First-principles data

* Rh2MoO6 (space group P42/mnm): r²SCAN bulk over shear modulus 3.69, longitudinal sound speed 7.07 km/s, transverse sound speed 3.15 km/s, mean sound speed 3.56 km/s, Debye temperature 481 K, minimum lattice thermal conductivity 1.5 W/(m K)
* Hg2Zn3S4Te (space group R3m): r²SCAN volume 23.6 Å³ per atom
* Cs2PdS2 (space group Immm): SCAN hole mass (harmonic mean over directions) 1.226 m_e
* RuPt8 (space group I4/mmm): r²SCAN with spin–orbit coupling spin magnetisation 0.45 T
* PbAs2O6 (space group P-31m), F on the O site: r²SCAN with HSE06 band edges emission width at 300 K (hole capture at charge -1) 0.75 eV
* Ga5As2Sb3 (space group R-3m), with the lattice vectors of In5As2Sb3: GGA-PBEsol calculated band gap 0.00 eV
* Cu2CdSnTe2S2 (space group Fmm2), at 300 K: r²SCAN+rVV10 frequency below which heat is carried (50%) 29 cm-1, frequency below which heat is carried (90%) 63 cm-1
* SnIrTe (space group P21): r²SCAN energy of formation -0.39 eV per atom